First-principles data

Crystal & Space group & Case & Method & Remark & Result \\
\hline
MgTi3Fe8 & No. 160 & - & BEEF-vdW & doubtful & calculated electronic band gap 0.00 eV \\
Na3LaTi2Nb2O12 & No. 5 & - & r2SCAN shifted to the HSE06 gap & - & index of refraction at 589 nm along a principal axis tilted 10° from a 2.23; index of refraction along b at a wavelength of 589 nm 2.24; index of refraction at 589 nm for light polarized 10° from the c-axis 2.26 \\
pentaerythritol (C5H12O4) & - & external pressure of 8 GPa & HSE06+BSE & - & Eb (lowest direct exciton) 1.097 eV; E_opt (first bright exciton) 6.214 eV; real part of the complex refractive index at 589 nm with excitonic effects 1.718 \\
PRhF6 & No. 148 & - & PBEsol+SOC & - & net magnetization 0.25 μ_B/atom \\